First-principles data

NaScTe4 [P4/nbm] by r²SCAN+rVV10 -> cell volume V 344.8 Å³, number of atoms in the cell 12
cubic Ca$_{2}$SnZn [Fm-3m] by r²SCAN0 -> cell volume V (Z = 4) 432.7 Å³, volume per atom 27.05 Å³
CsCdZn3As3 [Pmm2] by PET-MAD-S 1.6 (machine-learned potential) -> cell volume V (8 atoms) 195.7 Å³, volume per atom 24.46 Å³
rhombohedral GeO$_{6}$TiZn$_{2}$ [R3] by SevenNet-l3i5 (machine-learned potential) -> cell volume V (hexagonal axes, 30 atoms) 307.8 Å³
tetragonal Ag$_{3}$BaIn [I4mm] by rev-vdW-DF2 -> cell volume V (10 atoms) 259.8 Å³, volume per atom 25.98 Å³
ZrCl2 [Fmm2] by HSE06+D3 -> cell volume V (12 atoms) 262.0 Å³
tetragonal GaGeNaO$_{4}$ [I-4] by PBEsol -> cell volume V 201.2 Å³, number of formula units Z 2, volume per atom 14.37 Å³
tetragonal AgEuGe$_{2}$Pt [I-4m2] by PBEsol (remark: not the ground state) -> cell volume V (Z = 2) 192.8 Å³
rhombohedral Cd$_{4}$S$_{4}$SnTe [R3m] by HSE06 -> cell volume V (hexagonal axes) 675.0 Å³, number of formula units Z 3
Heusler Cu$_{2}$GaSc by PBEsol -> cell volume V (16 atoms) 226.6 Å³, volume per atom 14.16 Å³
tetragonal CdHg$_{4}$SSe$_{4}$ [I-4m2] by r2SCAN -> cell volume V (20 atoms) 573.7 Å³
orthorhombic LiMgN$_{6}$Ti$_{4}$ [Pmmm] by r2SCAN -> cell volume V 112.9 Å³, number of atoms in the cell 12
Hf3O [R-3c] by SevenNet-l3i5 (machine-learned potential) -> cell volume V (hexagonal axes, Z = 6) 420.7 Å³
VN [P-62m] by HSE06 -> cell volume V (6 atoms) 53.81 Å³
CoNi2In4 [R-3m] by PBEsol -> cell volume V (hexagonal axes) 378.2 Å³, number of formula units Z 3
tetragonal In$_{4}$NP$_{3}$ [P-4m2] by SG4 -> cell volume V (8 atoms) 179.4 Å³
orthorhombic S$_{3}$SeW$_{2}$ [Pmn2$_{1}$] by r²SCAN+D3(BJ) -> cell volume V 223.4 Å³, number of formula units Z 2
monoclinic Bi$_{2}$MgO$_{4}$ [C2/m] by PBEsol -> cell volume V 207.8 Å³, number of atoms in the cell 14, volume per atom 14.84 Å³
monoclinic Fe$_{2}$K$_{2}$O$_{3}$ [P2$_{1}$/c] by r²SCAN+U -> cell volume V (Z = 2) 214.3 Å³
rock-salt GaTe by r2SCAN -> cell volume V (8 atoms) 201.1 Å³
cubic Cu$_{3}$N by HSE06 -> cell volume V (4 atoms) 55.68 Å³
triclinic CGe$_{4}$Si$_{4}$Sn [P1] by GFN1-xTB (tight binding) -> cell volume V (10 atoms) 206.7 Å³, volume per atom 20.67 Å³
hexagonal GeMnN$_{2}$ [P6$_{3}$/mmc] by PET-OMat-S (machine-learned potential) -> cell volume V (8 atoms) 86.96 Å³, volume per atom 10.87 Å³
tetragonal B$_{2}$Co$_{5}$GeMg$_{2}$ [P4/mbm] by r2SCAN -> cell volume V 210.8 Å³, number of atoms in the cell 20
GaSnMoO6 [P42nm] by r²SCAN+U -> cell volume V 199.1 Å³, number of formula units Z 2
rhombohedral As$_{2}$LaSc [R-3m] by PBE -> cell volume V (hexagonal axes, Z = 3) 299.4 Å³, volume per atom 24.95 Å³
Ti2Ni3 [Cmcm] by MACE-MPA-0 (machine-learned potential) -> cell volume V (20 atoms) 258.0 Å³, volume per atom 12.90 Å³
rhombohedral AlF$_{6}$Rh [R-3] by WC -> cell volume V (hexagonal axes) 273.3 Å³, number of formula units Z 3
monoclinic KLi$_{2}$RbTe$_{4}$Zr [P2] by PET-OMAD-S (machine-learned potential) -> cell volume V 305.3 Å³, number of formula units Z 1
monoclinic AgNi$_{4}$Sb [C2/m] by LDA -> cell volume V (12 atoms) 150.6 Å³
BaCaLa2Ir [P4/mmm, tetragonal] by PBEsol -> cell volume V 184.4 Å³, number of atoms in the cell 5
rhombohedral Al$_{3}$Ga$_{2}$InSb$_{6}$ [R3] by MS1 -> cell volume V (hexagonal axes) 1091 Å³, number of atoms in the cell 36